barium lead titanium oxide (BaPbTi₂O₆) (#38) | MPB, on r2SCAN with the gap of HSE06 | minimum pitch between two waveguides at 532 nm 642 nm